Calculated properties

compound, symmetry, functional, remark, net magnetic moment [μB per formula unit]
Mg2Co3Ga9, Cmcm, PBE, -, 0.00
InGa3N4, P-43m, r²SCAN, -, 0.00
Sn2TeS, Pmn21, PBE, -, 0.00
NbMo6S8, P1, r²SCAN, the magnetic order is undecided, 1.00
MgMn2Pd3, P2/m, r²SCAN, -, 0.00
Ta2VSe6, C2/m, r2SCAN+rVV10, -, 0.00
HfCrSi2C4, P3m1, WC, another spin order may be lower, 1.82
Sr3PtN2S2, P4/mmm, r²SCAN, -, 0.00
Li2Hg2Te3, R-3m, optB86b-vdW, -, 0.00
CrCoNi2, P4/mmm, r²SCAN, another spin order may be lower, 3.89
NbAu4, I4/m, r²SCAN, -, 1.13
Li5Sc4NbRh4CdSn5, I-4, r2SCANh, -, 0.00
IrIn2, Fddd, r²SCAN, -, 0.00
Mn2Ir2Ni5, C2/m, r²SCAN, another spin order may be lower, 10.65
cubic perovskite potassium chromium trifluoride, -, r²SCAN, -, 4.0
CsAuC2, P42/mmc, HSE06, -, 0.00